Simulation summary

We ran r²SCAN on SrNi2In (space group R-3m) and found that its mean Bader basin volume (Sr) is 21.4 Å³, its mean Bader basin volume (Ni) is 19.9 Å³ and its mean Bader basin volume (In) is 25.8 Å³.
When Cu₃Ta₇O₁₉ (space group C2) is calculated with r2SCAN+U, the density is 8.48 g/cm³ and the energy above competing phases is 17 meV/atom.
When Ti3PdN (space group Pm-3m) is calculated with G0W0 from r2SCAN, the lifetime of electrons at 2 eV by G0W0 is 3.5 fs, the inelastic mean free path of electrons at 2 eV by G0W0 is 0.7 nm, the inelastic mean free path of electrons at 5 eV by G0W0 is 0.4 nm, the lifetime of holes at 2 eV by G0W0 is 3.3 fs and the inelastic mean free path of holes at 2 eV by G0W0 is 1.5 nm.
When RbHgIrF6 (space group P312) is calculated with r²SCAN, the electrons per atom (filled shells, Rb 4p) is 6.0, the band centre from the valence band top (filled shells, Rb 4p) is -9.73 eV, the electrons per atom (filled shells, Hg 5d) is 9.9, the band centre from the valence band top (filled shells, Hg 5d) is -5.97 eV, the electrons per atom (filled shells, Ir 5d) is 6.8 and the band centre from the valence band top (filled shells, Ir 5d) is -1.92 eV.